PBE gives Re (10-12) twin with W a work of separation (WoS) of 6.13 J/m², an embrittlement potency of 0.043 eV per solute, a segregation energy E_seg of the most weakly bound solute atom of -0.308 eV and a GB expansion δz of 0.471 angstrom.

LDA predicts that the B-type CoSi2 contact to 3 × 10²⁰ cm⁻³ doped Si with 1/3 monolayer of Al in atomic plane 2 has a work of separation (WoS) of 3.21 J/m², a depth of the Fermi level EF inside the slab's energy bands of 0.021 eV, a log₁₀(n-type contact resistivity ρc) of -8.84 Ω cm² and a log₁₀ ρc (p-type) of -9.18 Ω cm².